First-principles data

Q: What does B3LYP give for manganese(II,III) oxide [I41/amd, no. 141] (remark: the highest of several in any direction)?
A: The LO phonon at Γ is 702 cm⁻¹.

Task: estimate the revPBE+D3 result for rutile zinc fluoride [P42/mnm, no. 136] (remark: the highest of several in any direction).
Answer: LO phonon at Γ 477 cm⁻¹